Computed values

- Nb3 O6 Zr1 [#148], gap: HSE06, wavelength: 589, thickness: 500: r2SCAN with independent particles and HSE06's gap, where absorption reaches 1 per μm (remark: by direct transitions alone, 0.25 eV above the indirect gap) photon energy at which absorption reaches 1 per μm 2.18 eV
- Cu3 Hf2 Li5 O12 Ti2 [#5], gap: HSE06, wavelength: 589, thickness: 500: r2SCAN with independent particles and HSE06's gap, where absorption reaches 1 per μm (remark: by direct transitions alone, 0.14 eV above the indirect gap) photon energy at which absorption reaches 1 per μm 3.17 eV